DFT results

| compound | space group | system | method | remark | result |
|---|---|---|---|---|---|
| VCaSi4O11 | Pna21 | - | r2SCAN+U and HSE06 | - | static permittivity 4.6 |
| Sr2Hf7O16 (strontium hafnium oxide) | R-3 | - | DFT-r2SCAN | - | mean phonon frequency (Sr) 152 cm-1; mean phonon frequency (Hf) 163 cm-1; mean phonon frequency (O) 449 cm-1 |
| Ba2ZnTaO6 (barium zinc tantalum oxide) | Fm-3m | - | DFT-r2SCAN | - | field gradient Vzz (Ba) 0.00 ×10²¹ V/m²; field gradient Vzz (Zn) 0.00 ×10²¹ V/m²; field gradient Vzz (Ta) 0.00 ×10²¹ V/m²; field gradient Vzz (O) 4.32 ×10²¹ V/m²; field gradient's asymmetry (O) 0.00; quadrupole coupling size (O) 2.67 MHz |
| Be2SnSiAs4 | I-4 | - | DFT-r2SCAN | - | energy of formation -0.27 eV per atom |
| Ni2VS3 (nickel vanadium sulfide) | P21/m | - | r2SCAN+rVV10 | - | mean Bader basin volume (Ni) 11.0 Å³; mean Bader basin volume (V) 9.0 Å³; mean Bader basin volume (S) 21.8 Å³ |
| CH3O3PPb(10-10) surface | R-3 | terminated by H (out of H2O) over H, HC (out of H3CPO), H, H, CO, O (out of HO), H2P (out of H2CP), Pb, O, HO (out of H2O) and CO, from the bulk band edges | r2SCAN+rVV10 | - | surface electron affinity 1.72 eV |
| ZnBr2 (zinc bromide) | I41/acd | Zn_i center, in the growth environment that most promotes this defect | r2SCAN+rVV10 with HSE06 band edges | further charges may be stable | formation energy with Fermi level at valence band top (charge +2) -2.81 eV; formation energy with Fermi level at valence band top (charge +1) -0.44 eV; formation energy with Fermi level at valence band top (charge 0) 2.16 eV |
| Ti6PdC4 (titanium palladium carbide) | Cmcm | - | DFT-r2SCAN | - | elastic constant (C11) 399 GPa; elastic constant (C12) 132 GPa; elastic constant (C13) 107 GPa; elastic constant (C22) 382 GPa; elastic constant (C23) 127 GPa; elastic constant (C33) 347 GPa |
| TbFe2B2 | I4/mmm | - | DFT-r2SCAN | - | largest spin moment within a sphere without 4f moments 1.63 μB |
| Fe6CoPd12 | R-3 | - | DFT-r2SCAN | - | electrons per atom (filled shells, Fe 3d) 6.5; band centre from the Fermi level (filled shells, Fe 3d) -3.50 eV; electrons per atom (filled shells, Co 3d) 7.6; band centre from the Fermi level (filled shells, Co 3d) -2.74 eV; electrons per atom (filled shells, Pd 4d) 9.3; band centre from the Fermi level (filled shells, Pd 4d) -3.18 eV |
| KNaS (potassium sodium sulfide) | Pnma | v_K center | r2SCAN with HSE06 band edges | further charges may be stable | unpaired electrons (charge 0) 1; unpaired electrons (charge -1) 0.00 |
| PbHg2ZnTe4 (lead mercury zinc telluride) | R3m | - | evGW0@r2SCAN | - | theoretical smallest direct gap 0.775 eV |
| SnInBiTe4 (tin indium bismuth telluride) | - | two-dimensional crystal | HSEsol | - | theoretical smallest direct gap 1.019 eV |
| BaAl2S4 | P4/nbm | at 300 K | r2SCAN+rVV10 | - | lattice thermal conductivity (a) 2.8 W/(m K); lattice thermal conductivity (b) 2.8 W/(m K); lattice thermal conductivity (c) 12 W/(m K) |
| SrN2H6Cl2 | C2/m | - | r2SCAN+rVV10 | - | distance to the next valence band 0.25 eV |
| Sr2GeSe4 | P21 | - | r2SCAN+rVV10 and r2SCAN | - | hole Frohlich coupling 2.50; hole polaron binding 54 meV; mean longitudinal polar phonon 20 meV |